V6CrSi (Amm2, orthorhombic)
functional: r²SCAN
interband ε2 (0.5 eV): 70
interband ε2 (0.75 eV): 62
interband ε2 (1 eV): 62
interband ε2 (1.25 eV): 46
interband ε2 (1.5 eV): 36
interband ε2 (2 eV): 24

Rh2ZnGa (P4/mmm, tetragonal)
functional: BEEF-vdW
lowest optical phonon at the zone centre (negative if imaginary): 117.4 cm⁻¹

CaSnO3 (C2/m, monoclinic)
functional: r²SCAN
lowest optical phonon at the zone centre (negative if imaginary): 64.51 cm⁻¹
mean electronic relative permittivity: 3.584
long-wavelength refractive index (mean over directions): 1.893

(110)-oriented TlFe2Se2 surface (Cmcm, orthorhombic), Se-terminated, with Tl beneath
functional: r²SCAN
work function: 4.00 eV

diamond-cubic Ge (Fd-3m), interstitial Ta
functional: r2SCAN with HSE06 band edges
transition level above valence band (+2/+1): 0.12 eV
transition level below conduction band (+2/+1): 0.65 eV
transition level above valence band (+1/0): 0.56 eV
transition level below conduction band (+1/0): 0.21 eV

rhombohedral MoS2, strained +2.4% in shear between [1-100] and [0001]
functional: r2SCAN+D3(BJ)
lowest optical phonon at the zone centre (negative if imaginary): 288.3 cm⁻¹

Li5CuS3 (Imm2)
functional: HSE06
formation energy: -1.27 eV/atom

SrLaSeS (R3m)
functional: r2SCAN+rVV10
quadrupole coupling size (S): 0.406 MHz
highest NQR line (S): 0.203 MHz

(11-20)-oriented ScRuGe surface (P-62m, hexagonal), terminated by 2 Ru, with 3 Ge beneath
functional: r²SCAN
work function: 4.53 eV

RhPtZn6 (Pmm2, orthorhombic)
functional: r²SCAN
resistivity times mean free path along worst axis: 21.7 ×10⁻¹⁶ Ω m²

Ni2PdF6 (P4_2/mnm, tetragonal)
functional: r2SCAN+U
vibrational free energy (50 K): 51 meV/atom
vibrational free energy (100 K): 49 meV/atom
vibrational free energy (200 K): 37 meV/atom
vibrational free energy (298 K): 17 meV/atom
vibrational free energy (600 K): -83 meV/atom
vibrational free energy (1000 K): -274 meV/atom

Na2SrMnP2O8 (P-3m1, trigonal), fixed Na2BaMnP2O8 cell
functional: HLE16
calculated band gap: 4.51 eV

InGa2Bi3 (I-4m2, tetragonal)
functional: r²SCAN
remark: without LO-TO splitting
highest zone-center phonon frequency: 186 cm-1

MgAl2TiO6 (R3, rhombohedral)
functional: r²SCAN
remark: signs depend on the cell's orientation
electrons' part of the Pockels coefficient (r33): -0.98 pm/V
electrons' part of the Pockels coefficient (r11): -1.02 pm/V
electrons' part of the Pockels coefficient (r22): 0.27 pm/V
electrons' part of the Pockels coefficient (r13): 0.06 pm/V
electrons' part of the Pockels coefficient (r51): 0.06 pm/V
electrons' part of the Pockels coefficient (r41): 0.00 pm/V

LiTa6O15 (Pmc21)
functional: r²SCAN
cohesive energy with spin-orbit coupling: 7.00 eV/atom

Sr2MnN3 (P-1, triclinic)
functional: HSE06
calculated least direct gap: 1.75 eV

PbSbF7 (P-1, triclinic)
functional: r2SCAN+rVV10 and r2SCAN
strongest infrared line: 635 cm-1
strongest infrared line's intensity: 297 km/mol
total infrared intensity: 2115 km/mol
highest polar longitudinal frequency: 696 cm-1

Sb (0001)/PbSe (111) interface
functional: r2SCAN+rVV10
shortest distance across: 3.38 Å
interface dipole: 0.39 eV

Ba3Ca2Si2N6 (C2/c, monoclinic), N on the Si site, Δμ at the growth limit of lowest defect ΔH_f
functional: r2SCAN with HSE06 band edges
formation energy with Fermi level at valence band top (charge +1): 2.80 eV
formation energy with Fermi level at valence band top (charge -1): 5.71 eV
formation energy with Fermi level at valence band top (charge -2): 8.25 eV
formation energy with Fermi level at valence band top (charge -3): 11.22 eV

MgHf4Zr5 (P4/mmm)
functional: r²SCAN
permittivity at 633 nm (ε1): -5.9
permittivity at 633 nm (ε2): 20

Ti2SiO6 (P-31m)
functional: HSE06
density: 4.461 g/cm³
mean distance to the nearest neighbour: 1.849 Å
lattice constant a: 4.791 Å
lattice constant c: 4.116 Å
mean distance from the Si site to its 6 nearest neighbours: 1.822 Å

Bi2In3S7 (Cmc2_1, orthorhombic)
functional: r2SCAN+rVV10
calculated band gap: 0.00 eV

Cd2Zn5S6Te (R3m, rhombohedral), neutral S vacancy (site 5 of 6), supercell of 42 atoms
functional: MS-PBEl
calculated widest gap near the Fermi level: 0.559 eV
calculated gap between filled and empty levels: 0.559 eV

Al0.75Ga0.25N/Al0.5625Ga0.4375N on AlN(0001)
functional: HSE06+SOC
remark: this method failed a lab check: barrier for holes
hole barrier from the first layer into the second: -0.232 eV

Zr4Ru5In (P4/mmm, tetragonal)
functional: r²SCAN
remark: metallic, and in good metals electrons carry most of the heat
bulk over shear modulus: 2.09
longitudinal sound speed: 5.70 km/s
transverse sound speed: 3.08 km/s
mean sound speed: 3.44 km/s
Debye temperature: 397 K
minimum lattice thermal conductivity: 0.99 W/(m K)

WC (10-10)/Cu2SiS3 (010) interface
functional: r2SCAN+rVV10
remark: this method failed a lab check: work of separation
work of separation: 1.63 J/m²

BaCa2Zr2O7 (Imm2, orthorhombic)
functional: r²SCAN
highest phonon frequency: 794 cm-1
highest longitudinal phonon frequency at gamma: 794 cm-1
mean phonon frequency: 305 cm-1
Debye temperature of the mean phonon frequency: 585 K
widest phonon gap: 67 cm-1
zero point energy: 56.7 meV/atom

HfHSeI (R3m, rhombohedral)
functional: r2SCAN+SOC
valence spin splitting: 130 meV
conduction spin splitting: 130 meV

CuPd4O5 (C2/c)
functional: r2SCAN+U
energy above competing phases: 3 meV/atom

La2CoSb3 (Ibca, orthorhombic)
functional: r2SCAN+rVV10
density: 6.95 g/cm³
energy above competing phases: 88 meV/atom
cohesive energy: 4.60 eV/atom
states at Fermi level: 0.33 per eV per atom

Ag2MnSnTe4 (I-42m)
functional: r2SCAN+rVV10
largest spin moment within a sphere: 4.35 μB

La4IrPd2 (C2/m, monoclinic)
functional: r²SCAN
mean Bader charge (La): 1.19 e
mean Bader charge (Ir): -1.98 e
mean Bader charge (Pd): -1.38 e